the Ti(10-10)/phosphorene monolayer contact was studied in r2SCAN+rVV10 (remark: the sheet didn't stay whole), where its work of adhesion W_adh for rigid separation equals 6.74 J m-2, its interface distance d equals 1.44 Å, its contact work function equals 3.86 eV and its vacuum level shift on adding the 2D layer equals 0.946 eV.
orthorhombic PbSnMgSe3 (Imm2, orthorhombic) was studied in HSE06 (remark: doubtful: it includes the strain energy of another functional's geometry), where its formation energy per atom equals -0.76 eV per atom.
Within r2SCAN, Ca2CuP (Amm2) is found to have an elastic stiffness C11 of 117 GPa, an elastic stiffness C12 of 25.5 GPa, an elastic stiffness C13 of 38.4 GPa, an elastic stiffness C22 of 96.4 GPa, an elastic stiffness C23 of 30.7 GPa and an elastic stiffness C33 of 79.0 GPa.
the tetragonal Sc4Pd3Zn (104) surface (P4/mmm, tetragonal) (Sc4Pd3Zn termination above Sc4Pd3Zn) was studied in r2SCAN, where its vacuum work function equals 3.63 eV.